Crystal  Space group  Functional  Vibrational contribution to the free energy at 50 K [meV/atom]  Vibrational contribution to the free energy at 100 K [meV/atom]  Vibrational contribution to the free energy at 200 K [meV/atom]  Vibrational contribution to the free energy at 298 K [meV/atom]  Vibrational contribution to the free energy at 600 K [meV/atom]  Vibrational contribution to the free energy at 1000 K [meV/atom]
TaPt2  Cmcm  r²SCAN  20  14  -12  -50  -210  -482
O3SbSm3  C2/m, No. 12  r²SCAN  42  38  22  -5  -126  -346
La6O12U  R-3, No. 148  r²SCAN  51  48  36  15  -88  -283
GeV2O4F2  Pnma  r2SCAN+U  72  71  64  50  -28  -187